compound	symmetry	system	theory	result	measured
orthorhombic Li2Co(PO4)F	Pnma	-	r²SCAN+U	formation energy from the elements -2.48 eV per atom	-
orthorhombic LaNi4Pd intermetallic	Cmmm	-	r2SCAN	rigidity modulus 60.1 GPa; Young modulus 158 GPa; ν 0.32; density 8.93 g/cm³; bulk modulus under hydrostatic loading 143 GPa; universal anisotropy index A^U 0.27	-
monoclinic Sr2Fe(CO3)F5	P2_1/c	-	r²SCAN+U	cell volume per atom 13.4 Å³ per atom	-
chalcopyrite-type ZnGeP2	-	-	r2SCAN	density 4.17 g/cm³; formation energy with respect to competing phases -42 meV per atom; atomization energy per atom 3.32 eV per atom	density = 4.04 g/cm³ (chalcopyrite, 298 K)
monoclinic K4GeO3(NH2)2	P2_1/c	-	r2SCAN	2p-projected electron count per O site in the occupied bands 5.2; barycentre of the filled part of the O 2p band referenced to the valence band edge E_v -1.48 eV; 2p-projected electron count per N site in the occupied bands 4.4; barycentre of the filled part of the N 2p band referenced to the valence band edge E_v -3.15 eV; 1s-projected electron count per H site in the occupied bands 0.4; barycentre of the filled part of the H 1s band referenced to the valence band edge E_v -6.03 eV	-
Fm-3m Al(110) on P-4m2 Si3Ge(112) [diamond structure (110)]	-	-	r²SCAN+rVV10	shortest film–substrate distance 2.50 Å; interface dipole barrier -1.05 eV	-
triclinic Ba(AsF6)2	P1	(001)-oriented surface, outermost layer F, subsurface F, F and As, from the bulk band edges	r²SCAN+rVV10	surface EA 4.79 eV	-
tetragonal HfTi2Pd4Sb4 (hafnium titanium palladium antimonide)	I-42m	(001)-oriented surface, outermost layer half a layer of Pd, subsurface Sb, from the bulk band edges	HSE06	surface ionisation energy 4.55 eV	-